First-principles data

When an isolated sheet of cadmium dibromide (two stacked monolayers, same orientation, bromine above deeper-lying bromine) is calculated with rev-vdW-DF2, the binding energy per unit area between the two layers is 0.190 J/m².
When RbAuBr2 in Pnma, no. 62 is calculated with r²SCAN+rVV10, the crystal density is 5.57 g/cm3, the formation energy with respect to competing phases is 57 meV per atom and the cohesive energy is 2.94 eV per atom.
We ran PET-MAD-S 1.6+D3(BJ) (machine-learned potential) on NaZnAs in P4/nmm, no. 129 (under biaxial strain of -1.5% in the (001) plane) and found that its strain energy is 3.106 meV per atom and its mean in-plane stress σ∥ (positive = tensile) is -1.769 GPa.
When Na2FeF6 in P-31m is calculated with r²SCAN+U (remark: the magnetic order is undecided), the net magnetization is 0.0 μB per atom.
We ran PBEsol on ZrGa2Al in Fm-3m (on the lattice of ZrCu2Al) and found that its directionally averaged resistivity–mean free path product is 6.970 10⁻¹⁶ Ω m².
When AlCrO3 in R3c, no. 161 is calculated with r²SCAN+U, the highest magnetic moment on any atom is 2.47 μB, the saturation magnetic polarisation Js is 0.77 T and the E(lowest non-FM order) − E(FM) is 8.4 meV per magnetic atom.
When LiAlH2 in C2/c, no. 15 is calculated with r2SCAN, the crystal density is 1.06 g/cm3, the formation energy with respect to competing phases is 138 meV per atom and the cohesive energy is 2.61 eV per atom.
When KGaRuO4 in C2, no. 5 is calculated with PBE, the crystal density is 3.76 g/cm3 and the cohesive energy is 4.45 eV per atom.
We ran vdW-DF-cx on an isolated sheet of α-stannous sulfide (thickness of 2 layers) and found that its cleavage energy is 0.6 J/m².
We ran SevenNet-0 (machine-learned potential) on ThSiTe in I4/mmm, no. 139 and found that its E_f is -0.9 eV per atom.
When digallium trisulfide in C2/m, no. 12 is calculated with r²SCAN+rVV10, the net magnetization is 0.0 μB per atom.
When GdCuGa3 in I4mm, no. 107 is calculated with r2SCAN, the crystal density is 8.03 g/cm3, the formation energy with respect to competing phases is -31 meV per atom, the cohesive energy is 3.82 eV per atom and the N(EF) is 0.23 per eV per atom.